{"formula": "Pd₂PtAg₅", "sg": "Pbam, #55", "xc": "DFT-r2SCAN", "E_above_hull [meV per atom]": 26, "E_coh [eV/atom]": 3.58, "density of states at the Fermi level [per eV per atom]": 0.33, "bare Sommerfeld coefficient [mJ/(mol K²)]": 6.24, "calculated density [g/cm3]": 12.05, "ΔEf with SOC [eV/atom]": -0.045}